Calculated properties

LDA gives tetragonal CsAuI₃ perovskite a cell volume V of 743.0 Å³ and a number of atoms in the cell of 20. r2SCAN predicts that NaPbH (P2₁/m) has a cell volume V (6 atoms) of 136.7 Å³. r2SCAN gives PbLa₄Te₃ (I4/mmm) a cell volume V (Z = 2) of 559.0 Å³. r2SCAN predicts that NiCuAl (P63/mmc) has a cell volume V of 70.92 Å³, a number of atoms in the cell of 6 and a volume per atom of 11.82 Å³. rigid-ion Morse (force field) predicts that ZrO₂ (P4₂/nmc) (remark: doubtful) has a cell volume V (Z = 2) of 66.03 Å³. r2SCAN+rVV10 gives Ti3Ta2Tc3 (P4mm) a cell volume V of 124.6 Å³, a number of atoms in the cell of 8 and a volume per atom of 15.57 Å³. r2SCAN gives Li₂Si₂O₅ (Aem2) a cell volume V of 414.4 Å³ and a number of atoms in the cell of 36. PET-OMAD-S (machine-learned potential) gives PbF2 (P42/mnm) a cell volume V of 122.5 Å³ and a number of formula units Z of 2. PET-OMat-S (machine-learned potential) predicts that YScN2 (P3m1) has a cell volume V (12 atoms) of 157.4 Å³. r2SCAN+D3(BJ)-ATM predicts that FrRbTiCl₆ (F-43m) has a cell volume V (36 atoms) of 1053 Å³. r2SCAN predicts that Co₆GaGe (P-6m2) has a cell volume V of 91.20 Å³ and a number of atoms in the cell of 8. r2SCAN gives Mg₃Pd₁₂Au (P4/mmm) a cell volume V of 244.0 Å³ and a number of atoms in the cell of 16. HSE06 gives Ir₄As₄Te₃Se (R3) a cell volume V (hexagonal axes, 36 atoms) of 685.7 Å³. PBEsol gives Mg₃HgTe₄ (P-43m) a cell volume V of 269.4 Å³ and a number of formula units Z of 1. r2SCAN+rVV10 gives CsZnCl₃ (Pm-3m) a cell volume V (5 atoms) of 123.0 Å³. r2SCAN+rVV10 predicts that ScSbSe₃ (P2₁/c) has a cell volume V (Z = 4) of 544.6 Å³ and a volume per atom of 27.23 Å³. PBEsol predicts that Zn₆S₃Se₂Te (P3m1) has a cell volume V of 259.6 Å³, a number of formula units Z of 1 and a volume per atom of 21.63 Å³. LDA gives hcp Pt (P6₃/mmc) a cell volume V (2 atoms) of 29.53 Å³. r2SCAN+U predicts that Na2Mn3O4 (P-3m1) has a cell volume V of 238.9 Å³, a number of atoms in the cell of 18 and a volume per atom of 13.27 Å³. PBEsol predicts that AuPb₄ (Ccce) has a cell volume V of 564.7 Å³ and a number of formula units Z of 4. r2SCAN+rVV10 gives Ag2AuBr6 (P-1) a cell volume V (18 atoms) of 528.8 Å³. r2SCAN gives Rb4InGa5 (Imm2) a cell volume V (20 atoms) of 619.0 Å³. PBE gives Ca₃Co₆NiB₂ (R-3m) a cell volume V (hexagonal axes, Z = 3) of 483.5 Å³ and a volume per atom of 13.43 Å³. r2SCAN predicts that ZrSi₃ (P4/mmm) has a cell volume V of 64.28 Å³ and a number of atoms in the cell of 4.